DFT results

compound & space group & theory & computed min. direct gap [eV] & computed band gap in the presence of spin-orbit coupling [eV] \\
\hline
LaZnSbO & R-3m, no. 166 & r2SCAN & 0.58 & 0.31 \\